First-principles data

tetragonal AgCuZnSiTe4 (I-4) | r2SCAN + SOC (remark: The undoped crystal's own electrons and holes change the coefficient by 10 μV/K or more up to 10¹⁹ per cm³ at 600 K and up to 10¹⁹ at 900 K, and the second set's often at heavier doping and lower temperature too. Those values, of which some even have their sign reversed, hang on the gap, and on giving electrons and holes the same relaxation time. r2SCAN usually makes a gap too narrow. HSE06 gives these bands a gap of 0.79 eV) | thermopower S (undoped, T = 300 K): -264 μV K⁻¹ | thermopower S (undoped, T = 600 K): -165 μV K⁻¹ | thermopower S (undoped, T = 900 K): -113 μV K⁻¹
Y3Mg3PtAu2 (P-62m) | r²SCAN | real part of the relative permittivity at 633 nm: -5.8 | Im(ε) at 633 nm: 18